First-principles data

| formula | space group | functional | remark | result |
|---|---|---|---|---|
| Au1 In2 Sn1 | #187 | GGA-PBEsol | without LO-TO splitting | highest-frequency Γ mode without LO–TO splitting 139 cm^-1 |
| MgTi2O2(AsO4)2 | P21/c | r2SCAN with independent particles and HSE06's gap, where absorption reaches 1 per μm | by direct transitions alone, 0.12 eV above the indirect gap | optical absorption edge taken at α = 1 μm⁻¹ 5.29 eV |